Pb2 S1 Se3 (space group Fmm2)
functional: PET-OMAD-S (machine-learned potential)
conventional cell volume: 609.3 Å³
number of formula units Z: 4
volume per atom: 25.39 Å³

BiCu23GaAs7S32 (space group Cm)
functional: r²SCANh
conventional cell volume: 2358 Å³
number of atoms in the cell: 128

La1 Se4 Y3 (space group Pm-3m)
functional: GGA-PBEsol
conventional cell volume: 193.7 Å³
number of atoms in the cell: 8
volume per atom: 24.22 Å³

Al2 Pt2 Ta1 V1 (space group P-4m2)
functional: r²SCAN
conventional cell volume: 105.3 Å³
number of atoms in the cell: 6
volume per atom: 17.56 Å³

3R-CaGe2
functional: DFT-LDA
conventional cell volume (hexagonal axes): 204.7 Å³
number of atoms in the cell: 9

O2 Si1 (space group P213)
functional: GGA-PBEsol
conventional cell volume: 369.3 Å³
number of formula units Z: 8

NaSrIn3P4 (space group P-43m)
functional: r²SCAN+D3(BJ)
conventional cell volume: 245.0 Å³
number of formula units Z: 1

Cd5 S2 Se1 Te2 (space group Cm)
functional: MACE-MPA-0 (machine-learned potential)
conventional cell volume: 617.4 Å³
number of formula units Z: 2

Al3 Pt1 Ti2 (space group R-3m)
functional: r²SCAN+SOC
conventional cell volume (hexagonal axes): 280.1 Å³
number of atoms in the cell: 18

Ag1 Au3 Pd2 (space group C2/m)
functional: GGA-PBEsol
conventional cell volume (12 atoms): 192.5 Å³

Au1 Br6 Cs2 In1 (space group P4/mmm)
functional: SevenNet-l3i5 (machine-learned potential)
conventional cell volume (Z = 1): 356.6 Å³

Ba2Cu2CoO2Se2 (space group I4/mmm)
functional: r²SCAN
remark: doubtful
conventional cell volume (Z = 2): 331.8 Å³
volume per atom: 18.43 Å³